r2SCAN+U shifted to the HSE06 gap run on Mn4OF6 (P42/nmc) finished: n_∞ = 1.61, high-frequency dielectric constant ε_∞ = 2.61, refractive index at 589 nm = 1.63, birefringence Δn at long wavelengths = 0.011, birefringence at a wavelength of 589 nm = 0.012, Abbe number (ν_d) = 50
r2SCAN meta-GGA run on Sc16RuGa6Al8Si (Fm-3m) finished: mass density = 4.12 g/cm3, E_coh = 4.33 eV/atom, electronic density of states at the Fermi level N(E_F) = 0.339 per eV per atom
HSE06+SOC run on Sr4Zn3F14 (P-62m), hole carriers (remark: The holes are so heavy that they may hop rather than move in bands, which the calculation assumes) finished: peak τ-scaled power factor σS²/τ at 300 K = 7.6 ×10¹⁰ W/(m K² s), peak τ-scaled power factor σS²/τ at 600 K = 9.4 ×10¹⁰ W/(m K² s), peak τ-scaled power factor σS²/τ at 900 K = 9.5 ×10¹⁰ W/(m K² s)
r2SCAN meta-GGA run on Sc4In2O9 (P-3c1) finished: formation energy from the elements = -3.14 eV/atom
r2SCAN meta-GGA run on CaGaAl2 (Pnma) finished: Ca 3d PDOS at E_F (states/eV/Ca atom) = 0.23, Ga 4s PDOS at E_F (states/eV/Ga atom) = 0.019, Ga 4p PDOS at E_F (states/eV/Ga atom) = 0.34, Al 3p PDOS at E_F (states/eV/Al atom) = 0.22
r2SCAN meta-GGA run on YAu2 (I4/mmm), Au 4f level, reference: gold, in space group 225 finished: binding energy E_B (E_F = 0) = 84.68 eV, core-electron binding energy shift (ΔCEBE) = 0.68 eV, core-level binding energy shift due to initial-state effects = 0.57 eV, final-state screening contribution to the chemical shift = 0.11 eV
r2SCAN meta-GGA run on molybdenum mononitride (P63/mmc), (10-11) face, a half-occupied layer of Mo termination above Mo and N finished: mean of the two principal surface stresses (tension positive) = 4.7 N/m
r2SCAN meta-GGA run on AgSO4·H2O (P-1) finished: effective hole mass for density of states calculations = 12 m_e, effective valence band density of states (300 K) = 1.1e+21 cm^-3, E(VB) − E(VB−1) in the spin channel of the valence-band maximum = 0.01 eV
r2SCAN+U run on La2MgVO6 (R-3) finished: m*_DOS (electrons) = 8.7 m_e, conduction-band effective DOS at 300 K = 6.5e+20 cm^-3, gap to the next-higher conduction band in the same spin channel = 0.00 eV, absolute energy difference between the majority- and minority-spin conduction band edges = 0.70 eV, effective mass (holes) = 13 m_e, effective hole mass for density of states calculations = 15 m_e
r2SCAN+U run on RbNp(PO4)2 (C2/m) finished: mean Bader atomic volume of rubidium = 28.1 Å³, mean Bader atomic volume of neptunium = 15.2 Å³, mean Bader atomic volume of phosphorus = 3.0 Å³, mean Bader atomic volume of oxygen = 17.7 Å³
r2SCAN+rVV10 run on B2 VRu, Mo_{Ru} defect, 1/16 substitution finished: energy of substitution = -0.52 eV
HSE06+SOC run on Bi2Sn4Se7 (C2/m), electrons finished: peak τ-scaled power factor σS²/τ at 300 K = 20 ×10¹⁰ W/(m K² s), peak τ-scaled power factor σS²/τ at 600 K = 24 ×10¹⁰ W/(m K² s), peak τ-scaled power factor σS²/τ at 900 K = 23 ×10¹⁰ W/(m K² s)